Simulation summary

fergusonite TbTaO4 was studied in r²SCAN, where its electric field gradient (EFG) V_zz at tantalum nuclei equals -25.9 ×10²¹ V/m², its asymmetry parameter η of the Ta EFG tensor equals 0.20, its unsigned quadrupole coupling constant (QCC) of Ta equals 1985 MHz and its highest NQR transition frequency for Ta equals 424 MHz. MnNiP (P-62m, No. 189) was studied in r²SCAN, where its unsigned quadrupole coupling constant (QCC) of Ni equals 5.13 MHz and its highest NQR transition frequency for Ni equals 2.57 MHz.